Simulation summary

With r²SCAN+rVV10, we obtain for orthorhombic Al1 Cd1 Sb1 Te1 in Pmn21, no. 31 a unit-cell volume of 506.4 Å³, a number of formula units Z of 4 and a volume per atom of 31.65 Å³.
Calculations on YAsTe in P4/nmm with AM05 yield a unit cell volume of 144.5 Å³, a number of atoms in the cell of 6 and a volume per atom of 24.09 Å³.
With r²SCAN+rVV10, we obtain for orthorhombic Ge1 Sn1 Te2 in Pmc21, no. 26 a unit cell volume (8 atoms) of 241.8 Å³ and a volume per atom of 30.22 Å³.
With rVV10, we obtain for trigonal S3 Se1 W2 in P3m1, no. 156 a unit cell volume of 115.8 Å³ and a number of atoms in the cell of 6.